Calculated properties

formula, symmetry, case, theory, remark, result, measured
K4GaBr7, C2, -, r2SCAN+rVV10, -, "electrons per atom (filled shells, K 3p) 6.0; band centre from the valence band top (filled shells, K 3p) -12.03 eV; electrons per atom (filled shells, Ga 4s) 1.0; band centre from the valence band top (filled shells, Ga 4s) -7.09 eV; electrons per atom (filled shells, Ga 4p) 1.6; electrons per atom (filled shells, Br 4p) 5.6", -
C17H17N3OS, P-1, -, r2SCAN+rVV10, -, electron effective mass 6.40 electron masses, -
Na8Bi2Se, Immm, -, DFT-HSE06, -, theoretical band gap 0.3 eV, -
Ce3Rh2Si2, Pbcm, -, DFT-r2SCAN, -, field gradient Vzz (Rh) 20.4 ×10²¹ V/m²; field gradient's asymmetry (Rh) 0.21, -
MgCd2Se3, Imm2, -, DFT-r2SCAN, -, volume 28 Å³ per atom, -
BaPtAuIn, R3m, -, DFT-r2SCAN, -, "electrons per atom (filled shells, Ba 5p) 6.0; band centre from the Fermi level (filled shells, Ba 5p) -13.87 eV; electrons per atom (filled shells, Pt 5d) 9.3; band centre from the Fermi level (filled shells, Pt 5d) -2.88 eV; electrons per atom (filled shells, Au 5d) 9.7; band centre from the Fermi level (filled shells, Au 5d) -4.79 eV", -
LaMg2TaN4, Pmn21, mobile holes (h⁺), r2SCAN with spin–orbit coupling, -, highest power factor over relaxation time (300 K) 12 ×10¹⁰ W/(m K² s); highest power factor over relaxation time (600 K) 27 ×10¹⁰ W/(m K² s); highest power factor over relaxation time (900 K) 36 ×10¹⁰ W/(m K² s), -
Ti6CoNi5, C2/m, -, DFT-r2SCAN, -, site moments (Co) -1.42 μB, -
ordered Mg0.5Cd0.5Te, P-4m2, -, M05, -, theoretical smallest direct gap 3.365 eV, -
K2Ag2PuTe4, C2/m, -, r2SCAN+rVV10, -, field gradient Vzz (K) -0.30 ×10²¹ V/m²; field gradient's asymmetry (K) 0.28; quadrupole coupling size (K) 0.444 MHz; highest NQR line (K) 0.225 MHz; field gradient Vzz (Ag) -0.48 ×10²¹ V/m²; field gradient's asymmetry (Ag) 0.05, -
Mn2O3 (manganese(III) oxide), Pbcn, -, r2SCAN+U, -, theoretical least direct gap 1.31 eV, "Mn2O3 (ζ, perovskite, P-1): band gap 0.45 eV (direct)"
Sr2PdP, P21/m, -, r2SCAN+rVV10, -, field gradient Vzz (P) -2.58 ×10²¹ V/m²; field gradient's asymmetry (P) 0.08, -
melt-quenched amorphous Se55Ge25Sb20, -, -, r2SCAN+rVV10, a learned potential made the glass; its conductivities tend to be high, Cahill-Pohl minimum thermal conductivity at 300 K 0.29 W/(m K); Cahill-Pohl minimum thermal conductivity at high temperature 0.29 W/(m K); longitudinal speed of sound 2.40 km/s; transverse speed of sound 1.31 km/s, -
Sr2LaMn3O9, C2/c, -, r2SCAN+U, -, bulk over shear modulus 1.89; longitudinal sound speed 7.01 km/s; transverse sound speed 3.90 km/s; mean sound speed 4.34 km/s; Debye temperature 575 K; minimum lattice thermal conductivity 1.6 W/(m K), -
Ba3NbAs3O, Pnma, -, r2SCAN+rVV10, -, elastic constant (C44) 8.4 GPa; elastic constant (C55) 15.7 GPa; elastic constant (C66) 11.5 GPa, -
YMgCu2, Fm-3m, -, DFT-r2SCAN, -, wavelength (dip in reflectance) 460 nm; reflectance (dip in reflectance) 25 %, -